* Ba2LaAg5S6 (C2/m), K on Ba's site: hybrid DFT (HSE06) (0/1-) thermodynamic transition level above the valence band edge 0.06 eV, (0/1-) thermodynamic transition level below the conduction band edge 2.19 eV
* Ag₂BeSiS₄ (No. 82), vacant Si site (Va_Si): hybrid DFT (HSE06) (remark: further charges may be stable) (2+/0) thermodynamic transition level above the valence band edge 0.86 eV, (2+/0) thermodynamic transition level below the conduction band edge 2.52 eV, (0/3-) thermodynamic transition level above the valence band edge 1.72 eV, (0/3-) thermodynamic transition level below the conduction band edge 1.66 eV, (3-/4-) thermodynamic transition level above the valence band edge 2.57 eV, (3-/4-) thermodynamic transition level below the conduction band edge 0.81 eV
* Na4Pt3TiO8 (C2/m), F on O's site, site 8j at 0.04 0.26 0.32: r2SCAN with HSE06 band edges (1+/0) thermodynamic transition level above the valence band edge 1.17 eV, (1+/0) thermodynamic transition level below the conduction band edge 1.00 eV, (0/1-) thermodynamic transition level above the valence band edge 1.25 eV, (0/1-) thermodynamic transition level below the conduction band edge 0.91 eV
* KZrHP<sub>2</sub>O<sub>8</sub> (P2/c), oxygen vacancy defect (Vac<sub>O</sub>), 4g (0.25, 0.29, 0.21): r2SCAN with HSE06 band edges (remark: further charges may be stable) (2+/0) thermodynamic transition level above the valence band edge 3.09 eV, (2+/0) thermodynamic transition level below the conduction band edge 3.09 eV